Calculated properties

compound; symmetry; theory; result
IrNa4O5; P-1, No. 2; r²SCAN; "electron DOS effective mass 14 mₑ; conduction band effective density of states N_c at 300 K 1.3e+21 per cm³; energy distance to the next-lowest conduction band with the same spin orientation 0.00 eV; valence-band hole effective mass 19 mₑ; hole DOS effective mass 16 mₑ; effective density of states for holes at T = 300 K 1.6e+21 per cm³"
Mg4MnTe4S; I-4; r2SCAN+rVV10; "electron DOS effective mass 1.5 mₑ; conduction band effective density of states N_c at 300 K 4.5e+19 per cm³; energy distance to the next-lowest conduction band with the same spin orientation 0.00 eV; valence-band hole effective mass 4.0 mₑ; hole DOS effective mass 7.8 mₑ; effective density of states for holes at T = 300 K 5.5e+20 per cm³"
Al2MnI2Br6; C2/m, No. 12; r2SCAN+U+rVV10; "electron DOS effective mass 12 mₑ; conduction band effective density of states N_c at 300 K 1e+21 per cm³; energy distance to the next-lowest conduction band with the same spin orientation 0.04 eV; valence-band hole effective mass 6.0 mₑ; hole DOS effective mass 6.9 mₑ; effective density of states for holes at T = 300 K 4.6e+20 per cm³"
WCaSr2O6; I4/m, No. 87; r²SCAN; "electron DOS effective mass 2.1 mₑ; conduction band effective density of states N_c at 300 K 7.9e+19 per cm³; splitting between the lowest and second-lowest conduction bands 0.62 eV; valence-band hole effective mass 4.7 mₑ; hole DOS effective mass 16 mₑ; effective density of states for holes at T = 300 K 1.6e+21 per cm³"
AmRb2Cl6; I4/m, No. 87; r2SCAN+rVV10; "electron DOS effective mass 11 mₑ; conduction band effective density of states N_c at 300 K 8.6e+20 per cm³; energy distance to the next-lowest conduction band with the same spin orientation 0.00 eV; valence-band hole effective mass 3.2 mₑ; hole DOS effective mass 2.8 mₑ; effective density of states for holes at T = 300 K 1.1e+20 per cm³"
PuRbSbO6; Imma, No. 74; r²SCAN; "electron DOS effective mass 1.6 mₑ; conduction band effective density of states N_c at 300 K 5e+19 per cm³; energy distance to the next-lowest conduction band with the same spin orientation 0.12 eV; valence-band hole effective mass 6.8 mₑ; hole DOS effective mass 7.6 mₑ; effective density of states for holes at T = 300 K 5.2e+20 per cm³"
Na2CuN4O12; P2_1/c, No. 14; r²SCAN; "electron DOS effective mass 15 mₑ; conduction band effective density of states N_c at 300 K 1.5e+21 per cm³; energy distance to the next-lowest conduction band with the same spin orientation 0.00 eV; energy of the opposite-spin conduction band minimum above the CBM 1.67 eV; valence-band hole effective mass 26 mₑ; hole DOS effective mass 9.5 mₑ"
HfAl2Sr3O8; P-3m1, No. 164; r²SCAN; "electron DOS effective mass 0.47 mₑ; conduction band effective density of states N_c at 300 K 8e+18 per cm³; splitting between the lowest and second-lowest conduction bands 0.60 eV; valence-band hole effective mass 5.7 mₑ; hole DOS effective mass 7.6 mₑ; effective density of states for holes at T = 300 K 5.3e+20 per cm³"
MnRbI3; P-1, No. 2; r2SCAN+U+rVV10; "electron DOS effective mass 8.6 mₑ; conduction band effective density of states N_c at 300 K 6.4e+20 per cm³; energy distance to the next-lowest conduction band with the same spin orientation 0.00 eV; valence-band hole effective mass 6.6 mₑ; hole DOS effective mass 5.9 mₑ; effective density of states for holes at T = 300 K 3.6e+20 per cm³"
Al2Ba3F12; Pnnm, No. 58; r²SCAN; "electron DOS effective mass 0.49 mₑ; conduction band effective density of states N_c at 300 K 8.7e+18 per cm³; splitting between the lowest and second-lowest conduction bands 0.53 eV; valence-band hole effective mass 36 mₑ; hole DOS effective mass 16 mₑ; effective density of states for holes at T = 300 K 1.6e+21 per cm³"
CrMnYO5; P2_1/c, No. 14; r2SCAN+U; "electron DOS effective mass 6.1 mₑ; conduction band effective density of states N_c at 300 K 3.8e+20 per cm³; energy distance to the next-lowest conduction band with the same spin orientation 0.00 eV; energy of the opposite-spin conduction band minimum above the CBM 2.13 eV; valence-band hole effective mass 2.7 mₑ; hole DOS effective mass 3.8 mₑ"
Pb2Cu2Cl7; C2/m; r2SCAN+rVV10; "electron DOS effective mass 2.6 mₑ; conduction band effective density of states N_c at 300 K 1e+20 per cm³; energy distance to the next-lowest conduction band with the same spin orientation 2.65 eV; energy of the opposite-spin conduction band minimum above the CBM 2.61 eV; valence-band hole effective mass 4.4 mₑ; hole DOS effective mass 3.9 mₑ"